Simulation summary

monoclinic PmPuBr₅ (space group No. 11) was studied in r²SCAN+rVV10 shifted to the HSE06 gap, where its real part of the refractive index at 589 nm with the electric field 33° off the a axis equals 1.92, its refractive index at 589 nm at 34° to the c axis equals 2.12 and its refractive index along the b axis at 589 nm equals 2.32.

Within r²SCAN+rVV10 shifted to the HSE06 gap, tetragonal BeSe (space group No. 129) is found to have a n⊥c (λ = 589 nm) of 2.42 and a RI at 589 nm (along c) of 2.30.

monoclinic K₂Cr₄O₁₃ (space group No. 7) was studied in r²SCAN shifted to the HSE06 gap, where its refractive index along the b axis at 589 nm equals 2.04, its real part of the refractive index at 589 nm with the electric field 17° off the a axis equals 2.05 and its refractive index at 589 nm at 20° to the c axis equals 2.11.

Within r²SCAN+rVV10 shifted to the HSE06 gap, monoclinic Cs₆AlSb₃ (space group No. 11) is found to have a refractive index along the b axis at 589 nm of 2.96, a refractive index at 589 nm at 23° to the c axis of 3.21 and a real part of the refractive index at 589 nm with the electric field 11° off the a axis of 3.63.

rhombohedral KReF₆ (space group No. 166) was studied in r²SCAN shifted to the HSE06 gap, where its n⊥c (λ = 589 nm) equals 1.47 and its RI at 589 nm (along c) equals 1.52.

tetragonal Ga₂SbTe₄ (space group No. 126) was studied in r²SCAN+rVV10 shifted to the HSE06 gap, where its n⊥c (λ = 589 nm) equals 4.45 and its RI at 589 nm (along c) equals 3.99.

Na2Ni(AsO4)(CO3) (space group P21/m) was studied in r²SCAN+U shifted to the HSE06 gap, where its refractive index along the b axis at 589 nm equals 1.32, its refractive index along a* (λ = 589 nm) equals 1.80 and its RI at 589 nm (along c) equals 2.31.

monoclinic C₇H₁₂CuN₅S₃ (space group No. 11) was studied in r²SCAN+rVV10 shifted to the HSE06 gap, where its refractive index at 589 nm at 30° to the c axis equals 1.69, its refractive index along the b axis at 589 nm equals 1.92 and its real part of the refractive index at 589 nm with the electric field 41° off the a axis equals 2.05.

Within r²SCAN+U shifted to the HSE06 gap, tetragonal Sr₃Mn₂O₆ (space group No. 139) is found to have a n⊥c (λ = 589 nm) of 2.16 and a RI at 589 nm (along c) of 2.05.

Na3LiSn2O6 (space group C2/m) was studied in r²SCAN shifted to the HSE06 gap, where its RI (λ = 589 nm, ⊥ ab plane) equals 1.76, its refractive index along the b axis at 589 nm equals 1.81 and its refractive index for 589 nm light polarised parallel to the a-axis equals 1.82.

Ca7SiN6 (space group Pbcn) was studied in r²SCAN shifted to the HSE06 gap, where its refractive index for 589 nm light polarised parallel to the a-axis equals 2.42, its refractive index along the b axis at 589 nm equals 2.39 and its RI at 589 nm (along c) equals 2.42.

Within r²SCAN+rVV10 shifted to the HSE06 gap, triclinic Ag₃Br₅ (space group No. 2) is found to have a real part of the refractive index at 589 nm with the electric field 40° off the a axis of 2.11, a principal refractive index at 589 nm (44° from b) of 2.18 and a refractive index at 589 nm at 14° to the c axis of 5.44.